DFT results

| Formula | Symmetry | Theory | Result |
|---|---|---|---|
| ReSeS | P-1 | r2SCAN+rVV10 | hole density of states mass 2.2 m_e; effective density of valence states at 300 K 8.4e+19 per cm³; distance to the next valence band 0.09 eV |
| Zr2Rh2Cu2InAl | #115 | r²SCAN | quadrupole coupling size (Al) 0.593 MHz; highest NQR line (Al) 0.178 MHz |
| Ag2TiO3 | #15 | r²SCAN | electron density of states mass 1.3 m_e; effective density of conduction states at 300 K 3.8e+19 per cm³; distance to the next conduction band 0.45 eV; hole mass 4.2 m_e; hole density of states mass 5.3 m_e; effective density of valence states at 300 K 3.1e+20 per cm³ |
| TlHCO2 | #52 | r²SCAN | volume 15.6 Å³/atom |
| TlHgO | C2/m | r2SCAN+rVV10 | electron mass (along b) 0.15 m_e; electron mass (at 15° from a) 0.25 m_e; electron mass (at 15° from the normal to the ab plane) 0.49 m_e |
| Ti5NbFe6 | #71 | r²SCAN | states at the Fermi level per eV per atom of its element (Ti 3d) 0.32; states at the Fermi level per eV per atom of its element (Nb 4d) 0.47; states at the Fermi level per eV per atom of its element (Fe 3d) 0.57 |
| MgMn2SnO6 | #146 | HSE | electronic permittivity 5.94; refractive index 2.44; birefringence 0.110; reflectance below the gap 0.175; electronic polarisability 16.1 Å³ per formula unit |
| needle-like SrHfSe3 | Pnma | r2SCAN+rVV10 | energy above hull 2 meV/atom; cohesive energy 5.23 eV/atom; density 6.56 g/cm³; formation energy with spin-orbit coupling -1.878 eV/atom |
| MgRhCuGa | #47 | MACE-MPA-0 (machine-learned potential) | formation energy -0.42 eV/atom |
| Ti2Ta3Ge3 | #193 | r²SCAN | resistivity times mean free path along worst axis 25.3 ×10⁻¹⁶ Ω m² |
| Ga5P3Se3 | #25 | HSE | theoretical band gap 1.59 eV |
| Fr2SbCl5 | #107 | r2SCAN+rVV10 | mean Bader basin volume (Fr) 41.5 Å³; mean Bader basin volume (Sb) 23.1 Å³; mean Bader basin volume (Cl) 33.1 Å³ |